Calculated properties

Q: What does HISS give for Cd$_{2}$RhZn$_{3}$ [No. 123]?
A: The unit-cell volume is 98.21 Å³ and the number of atoms in the cell is 6.

Task: estimate the DFT (PBE) result for HfNb$_{2}$S$_{8}$Zr [No. 10].
Answer: unit cell volume (12 atoms) 227.8 Å³